Computed values

When beta-AgI is calculated with HSEsol, the unit cell volume (Z = 2) is 136.8 Å³.
We ran PET-OMAD-S (machine-learned potential) on Sr4ScNbSe8 (No. 12) and found that its unit cell volume (28 atoms) is 783.4 Å³.
When TaMn4Pt (No. 216) is calculated with PBEsol, the volume of the unit cell is 293.3 Å³, the number of formula units Z is 4 and the volume per atom is 12.22 Å³.
We ran SevenNet-0 (machine-learned potential) on Ga4Al2P3Sb3 (P-4m2) and found that its volume of the unit cell is 297.7 Å³ and its number of formula units Z is 1.
When Zn2Ga2S5 (No. 194) is calculated with r2SCAN+rVV10, the cell volume (Z = 2) is 347.0 Å³.
We ran PBE on Ta5Pt6Sn6 (Cm) and found that its conventional cell volume is 737.5 Å³ and its number of formula units Z is 2.
We ran SevenNet-0 (machine-learned potential) on Ga2Si2Se7 (No. 12) and found that its cell volume V is 596.3 Å³ and its number of atoms in the cell is 22.
When Mg2CdSnTe4 (No. 10) is calculated with SCAN, the unit cell volume is 225.1 Å³, the number of formula units Z is 1 and the volume per atom is 28.14 Å³.
When NiPtCuAl (No. 216) is calculated with PET-OMat-S (machine-learned potential), the cell volume (Z = 4) is 209.3 Å³.
When In2B3N2Sb3 (No. 44) is calculated with LDA, the unit-cell volume (20 atoms) is 343.6 Å³.
We ran r2SCAN on Rb2NaInF6 (No. 225) and found that its volume of the conventional unit cell is 648.8 Å³ and its number of atoms in the cell is 40.
We ran AM05 on delta-Al3Ni2 (P-3m1) and found that its unit cell volume is 67.69 Å³ and its number of atoms in the cell is 5.